Computed values

| Compound | Space group | System | Theory | Result |
|---|---|---|---|---|
| Ag2RhCl6 | R-3 | - | r2SCAN+rVV10 | hull distance 24 meV/atom; cohesive energy (E_coh) 2.97 eV per atom; DOS(E_F) 0.87 per eV per atom; bare linear specific-heat coefficient γ_b 18.45 mJ/(mol K²); crystallographic density D_x 4.43 g/cm^3 |
| palladium selenite (PdSeO3) | Pnma | - | r²SCAN | C_V at 50 K 19.5 J/(mol K); C_V at 100 K 44.5 J/(mol K); C_V at 200 K 77.0 J/(mol K); C_V at 298 K 95.0 J/(mol K); C_V at 600 K 115.0 J/(mol K); C_V at 1000 K 121.0 J/(mol K) |
| Ba3ZnON2 | P4/mmm | temperature: 600 | PET-MAD, anharmonic (SCPH), on a structure that the potential relaxed and DFT didn't | lattice vibrational entropy at T = 600 K (SCPH, ML force field) 351.4 J/(mol K); dynamical stabilization temperature (SCPH, machine-learned potential) 0.0 K; MLIP-based SCPH anharmonicity σ at T = 600 K excluding zero-point fluctuations 0.36 |
| Mg3Ir3CuGa2 | P-62m | - | r²SCAN | cohesive energy (E_coh) 4.39 eV per atom; DOS(E_F) 0.26 per eV per atom; bare linear specific-heat coefficient γ_b 5.49 mJ/(mol K²); crystallographic density D_x 10.87 g/cm^3; formation energy with SOC -0.362 eV per atom |
| CoPt12Zn3 | P4/mmm | - | r²SCAN | hull distance 0.0 meV/atom; cohesive energy (E_coh) 5.14 eV per atom; DOS(E_F) 0.76 per eV per atom; bare linear specific-heat coefficient γ_b 28.6 mJ/(mol K²); crystallographic density D_x 18.34 g/cm^3; formation energy with SOC -0.288 eV per atom |
| molybdenum diphosphide (MoP2) | C2/m | - | PBEsol+DMFT | electronic heat capacity coefficient 1.782 mJ/(mol K²) |
| LiFe3C | Pm-3m | - | PBEsol+DMFT | electronic heat capacity coefficient 81.45 mJ/(mol K²) |
| RhPdAs | - | (10-10) film, about 11 Å thick (on the ordered crystal's own axes), with Pt for the outermost Pd | PBEsol+DMFT | electronic heat capacity coefficient 2.739 mJ/(mol K²) |